First-principles data

Q: What does DFT (r2SCAN) give for RhAsS in P213?
A: The heat capacity Cv at 50 K is 8.1 J/(mol K), the heat capacity Cv at 100 K is 30.9 J/(mol K), the heat capacity Cv at 200 K is 57.0 J/(mol K), the heat capacity Cv at 298 K is 65.7 J/(mol K), the heat capacity Cv at 600 K is 72.3 J/(mol K) and the heat capacity Cv at 1000 K is 73.8 J/(mol K).

Task: estimate the DFT (r2SCAN) result for VCoAl2 in P4/mmm.
Answer: crystal binding energy relative to isolated atoms 4.54 eV atom⁻¹, electronic DOS g(EF) 0.39 per eV per atom, unenhanced Sommerfeld coefficient γ 3.64 mJ/(mol K²) and theoretical density 5.35 g/cm³

Task: estimate the r2SCAN+rVV10 result for AuYGeTe3 in Cmcm.
Answer: hull distance 124 meV per atom, crystal binding energy relative to isolated atoms 3.91 eV atom⁻¹, electronic DOS g(EF) 0.12 per eV per atom, unenhanced Sommerfeld coefficient γ 1.68 mJ/(mol K²), theoretical density 7.17 g/cm³ and formation energy with SOC -0.614 eV atom⁻¹

Task: estimate the DFT (r2SCAN) result for NdGeSi in Imma.
Answer: hull distance 56 meV per atom, electronic DOS g(EF) 0.35 per eV per atom, unenhanced Sommerfeld coefficient γ 2.49 mJ/(mol K²) and theoretical density 6.21 g/cm³

Task: estimate the r2SCAN+U, harmonic, at constant volume result for FeMn2YSr2O9 in P-3c1.
Answer: vibrational heat capacity Cv at 298 K from r2SCAN+U harmonic phonons 294 J/(mol K)

Task: estimate the DFT (r2SCAN) result for Al4Cu9Sr in I4/mcm.
Answer: hull distance 0.0 meV per atom, crystal binding energy relative to isolated atoms 3.91 eV atom⁻¹, electronic DOS g(EF) 0.41 per eV per atom, unenhanced Sommerfeld coefficient γ 13.7 mJ/(mol K²) and theoretical density 6.32 g/cm³

Q: What does r2SCAN+rVV10, harmonic, at constant volume give for SnCdAg2Te4 in I-42m?
A: The molar heat capacity at constant volume at 298 K (harmonic, r²SCAN) is 194.4 J/(mol K).

Q: What does DFT (r2SCAN) give for AlLa3 in Pm-3m?
A: The hull distance is 39 meV per atom, the crystal binding energy relative to isolated atoms is 4.07 eV atom⁻¹, the electronic DOS g(EF) is 1.45 per eV per atom, the unenhanced Sommerfeld coefficient γ is 13.64 mJ/(mol K²) and the theoretical density is 5.95 g/cm³.
Experiment gives AlLa3 (Pm-3m) a density of 5.576 g/cm³ (cubic, X-ray density).

Task: estimate the DFT (r2SCAN) result for Y2IrPdAl4 in Amm2.
Answer: hull distance 28 meV per atom, crystal binding energy relative to isolated atoms 5.11 eV atom⁻¹, electronic DOS g(EF) 0.58 per eV per atom, unenhanced Sommerfeld coefficient γ 10.88 mJ/(mol K²), theoretical density 6.37 g/cm³ and formation energy with SOC -0.882 eV atom⁻¹

Q: What does DFT (r2SCAN) give for GaLaTeO6 in P-31c?
A: The heat capacity Cv at 50 K is 27.9 J/(mol K), the heat capacity Cv at 100 K is 68.4 J/(mol K), the heat capacity Cv at 200 K is 131.4 J/(mol K), the heat capacity Cv at 298 K is 168.3 J/(mol K), the heat capacity Cv at 600 K is 207.0 J/(mol K) and the heat capacity Cv at 1000 K is 217.8 J/(mol K).

Q: What does DFT (r2SCAN) give for GaIn5La6 in Cmmm?
A: The hull distance is 35 meV per atom, the crystal binding energy relative to isolated atoms is 3.83 eV atom⁻¹, the electronic DOS g(EF) is 0.44 per eV per atom, the unenhanced Sommerfeld coefficient γ is 12.4 mJ/(mol K²) and the theoretical density is 6.74 g/cm³.

Q: What does PBEsol+DMFT give for CoFeCrYC in Pmmm (-3% equibiaxial strain in (001))?
A: The γ is 32.205 mJ/(mol K²).

Q: What does PBEsol+DMFT give for ThCr2Si2-type Ni2BaAs2?
A: The γ is 9.925 mJ/(mol K²).

Task: estimate the DFT (r2SCAN) result for MgRb2H4 in Pnma.
Answer: phonon entropy Sph(50 K) 35.0 J/(mol K), phonon entropy Sph(100 K) 76.3 J/(mol K), phonon entropy Sph(200 K) 135.8 J/(mol K), phonon entropy Sph(298 K) 179.2 J/(mol K), phonon entropy Sph(600 K) 272.3 J/(mol K) and phonon entropy Sph(1000 K) 352.8 J/(mol K)

Q: What does DFT (r2SCAN) give for In5AgCa2 in I4/mmm?
A: The hull distance is 103 meV per atom, the crystal binding energy relative to isolated atoms is 2.74 eV atom⁻¹, the electronic DOS g(EF) is 0.46 per eV per atom, the unenhanced Sommerfeld coefficient γ is 8.64 mJ/(mol K²) and the theoretical density is 6.40 g/cm³.

Q: What does DFT (r2SCAN) give for Cu2Mg6La in P4/mmm?
A: The hull distance is 46 meV per atom, the crystal binding energy relative to isolated atoms is 2.52 eV atom⁻¹, the electronic DOS g(EF) is 0.55 per eV per atom, the unenhanced Sommerfeld coefficient γ is 11.61 mJ/(mol K²) and the theoretical density is 3.49 g/cm³.